Computed values

HSE predicts that the (010) surface of RbGaP (C2/m, no. 12) (5.9 Å thick layer) has a mean nearest-neighbor separation of 2.626 Å, a slab thickness between the outermost nuclei of 5.224 Å and a minimum nearest-neighbour distance of 2.263 Å.
r²SCAN gives the (110) surface of WPt3Cu2 (P4/mmm, no. 123) (3.9 Å thick layer) a mean nearest-neighbor separation of 2.580 Å, a slab thickness between the outermost nuclei of 1.997 Å and a minimum nearest-neighbour distance of 2.552 Å.
r2SCAN+D3(BJ) predicts that CH3Cl3Sn (Pnma, no. 62) (sheared by +1.2% between the [001] and [010] axes) has a mean nearest-neighbor separation of 1.685 Å, a min. Sn–1NN distance of 2.116 Å and a maximum distance from Sn to its first-shell neighbors of 2.659 Å.
r²SCAN gives TiTaCo3Ag (R3m, no. 160) (lattice fixed to that of TiTaCo3Cu) a mean nearest-neighbor separation of 2.457 Å and a mean Ag-site bond distance (CN = 6) of 2.336 Å.
r²SCAN predicts that Ti6CuGa2 (P-62m, no. 189) (lattice fixed to that of Sc6CuGa2) has a mean nearest-neighbor separation of 2.837 Å and a d_avg (Ti site to first-shell neighbours) of 3.121 Å.
r²SCAN predicts that beta-germanium nitride (sheared by +3.6% between the [1-100] and [11-20] axes) has a mean nearest-neighbor separation of 1.834 Å, a min. Ge–1NN distance of 1.829 Å and a maximum distance from Ge to its first-shell neighbors of 1.851 Å.
GGA-PBEsol gives MgMnCo2 (R-3m) (on the lattice of MgMnRh2) (remark: doubtful) a mean nearest-neighbor separation of 2.587 Å and a mean Co-site bond distance (CN = 8) of 2.615 Å.
r²SCAN gives SiPtGe (Pnma, no. 62) (lattice fixed to that of SiCoGe) a mean nearest-neighbor separation of 2.318 Å and a mean Pt-site bond distance (CN = 9) of 2.552 Å.
HSE gives the (100) surface of bismuth oxyselenide (C2/c, no. 15) (8.3 Å thick layer) a mean nearest-neighbor separation of 2.270 Å, a slab thickness between the outermost nuclei of 6.336 Å and a minimum nearest-neighbour distance of 2.095 Å.
r²SCAN predicts that MgCdHgSe3 (C222_1, no. 20) (lattice fixed to that of MgCdHgS3) has a mean nearest-neighbor separation of 2.505 Å and a mean Se-site bond distance (CN = 4) of 2.591 Å.
r²SCAN predicts that the (010) surface of Ti3C2N (Immm, no. 71) (4.3 Å thick layer) has a mean nearest-neighbor separation of 2.066 Å, a slab thickness between the outermost nuclei of 2.193 Å and a minimum nearest-neighbour distance of 2.040 Å.
HSE gives Cd2ZnSeTe2 (I-4m2, no. 119) (sheared by +1.2% between the [001] and [100] axes) a mean nearest-neighbor separation of 2.674 Å, a min. Te–1NN distance of 2.668 Å and a maximum distance from Te to its first-shell neighbors of 2.820 Å.
GGA-PBEsol predicts that lanthanum scandate (P3m1, no. 156) (lattice fixed to that of LaYO3) has a mean nearest-neighbor separation of 2.197 Å and a mean Sc-site bond distance (CN = 4) of 2.130 Å.
r²SCAN gives Sc3AlSi2 (Immm, no. 71) (sheared by +2.25% between the [100] and [010] axes) a mean nearest-neighbor separation of 2.737 Å, a min. Sc–1NN distance of 2.759 Å and a maximum distance from Sc to its first-shell neighbors of 3.217 Å.
HSE gives the (100) surface of BaYNO (Pca21) (3.6 Å film) a mean nearest-neighbor separation of 2.247 Å, a slab thickness between the outermost nuclei of 1.617 Å and a minimum nearest-neighbour distance of 2.152 Å.
r²SCAN gives Rb2AsGeH (P2_1/m, no. 11) (lattice fixed to that of Rb2AsSnH) a mean nearest-neighbor separation of 2.373 Å and a d_avg (Ge site to first-shell neighbours) of 1.647 Å.
GGA-PBEsol predicts that the (110) surface of BiTeS (C2/m, no. 12) (16.4 Å thick layer) has a mean nearest-neighbor separation of 2.728 Å, a slab thickness between the outermost nuclei of 14.84 Å and a minimum nearest-neighbour distance of 2.543 Å.
r²SCAN predicts that ordered In0.75Al0.25Sb0.75As0.25 (Cm, no. 8) (-1.5% [100] uniaxial strain, lateral dimensions fixed) has a mean nearest-neighbor separation of 2.615 Å, a min. As–1NN distance of 2.470 Å and a maximum distance from As to its first-shell neighbors of 2.667 Å.
GGA-PBEsol gives the (110) surface of CoPt4 (I4/m, no. 87) (12.9 Å thick layer) a mean nearest-neighbor separation of 2.629 Å, a slab thickness between the outermost nuclei of 11.66 Å and a minimum nearest-neighbour distance of 2.561 Å.
HSE gives Hg3Be2Se4Te (Imm2) (on the lattice of Cd3Be2Se4Te) a mean nearest-neighbor separation of 2.406 Å and a mean Hg-site bond distance (CN = 4) of 2.697 Å.
r²SCAN gives Sc2SnSe4 (Fd-3m, no. 227) (lattice fixed to that of Sc2GeSe4) a mean nearest-neighbor separation of 2.686 Å and a mean Sn-site bond distance (CN = 4) of 2.715 Å.
r²SCAN gives Ti3VN4 (Cmmm, no. 65) ((001) biaxial strain, ε∥ = -2.25%, ε⊥ = 0) a mean nearest-neighbor separation of 2.056 Å, a min. Ti–1NN distance of 2.057 Å and a maximum distance from Ti to its first-shell neighbors of 2.085 Å.
r²SCAN predicts that the (10-10) surface of BaCa3Pd (P6_3/mmc, no. 194) (21.1 Å thick layer) has a mean nearest-neighbor separation of 3.111 Å, a slab thickness between the outermost nuclei of 19.55 Å and a minimum nearest-neighbour distance of 2.832 Å.
r²SCAN gives the (100) surface of Rh2O3(II)-type ferric oxide (13.8 Å thick layer) a mean nearest-neighbor separation of 1.953 Å, a slab thickness between the outermost nuclei of 13.33 Å and a minimum nearest-neighbour distance of 1.852 Å.
r²SCAN predicts that the (0001) surface of CrPt3 (P6_3/mmc, no. 194) (4.5 Å thick layer) has a mean nearest-neighbor separation of 2.713 Å, a slab thickness between the outermost nuclei of 2.264 Å and a minimum nearest-neighbour distance of 2.706 Å.
GGA-PBEsol predicts that NaPS2 (C2/c, no. 15) (lattice fixed to that of NaAsS2) has a mean nearest-neighbor separation of 2.312 Å and a mean P-site bond distance (CN = 2) of 2.138 Å.
r²SCAN predicts that the (100) surface of Ta8Zn (I4/mmm, no. 139) (9.6 Å thick layer) has a mean nearest-neighbor separation of 2.759 Å, a slab thickness between the outermost nuclei of 7.762 Å and a minimum nearest-neighbour distance of 2.724 Å.
r²SCAN gives the (100) surface of BaAuSn3 (I4mm, no. 107) (5.0 Å thick layer) a mean nearest-neighbor separation of 2.942 Å, a slab thickness between the outermost nuclei of 3.338 Å and a minimum nearest-neighbour distance of 2.742 Å.
GGA-PBEsol predicts that the (100) surface of InPO4 (I-4) (7.8 Å film) has a mean nearest-neighbor separation of 1.630 Å, a slab thickness between the outermost nuclei of 5.588 Å and a minimum nearest-neighbour distance of 1.532 Å.
GGA-PBEsol predicts that a (101) thin film of ZrCo2Ni4 (ca. 11 Å thick, in the ordered crystal's own setting, outermost Ni sites occupied by Au) has a mean nearest-neighbor separation of 2.355 Å, a distance between the outermost atomic planes of 10.30 Å and a distance from a substituted site to the nearest host atom in the film of 2.443 Å.
r²SCAN predicts that Y4Ag2ZnGa (R-3m, no. 166) (sheared by +1.12% between the [1-100] and [11-20] axes) has a mean nearest-neighbor separation of 3.085 Å, a min. Zn–1NN distance of 3.106 Å and a maximum distance from Zn to its first-shell neighbors of 3.134 Å.
GGA-PBEsol gives ordered MnSi0.5Ge0.5 (P2_1, no. 4) ((001) biaxial strain, ε∥ = +1.6%, ε⊥ = 0) a mean nearest-neighbor separation of 2.323 Å, a min. Ge–1NN distance of 2.350 Å and a maximum distance from Ge to its first-shell neighbors of 2.881 Å.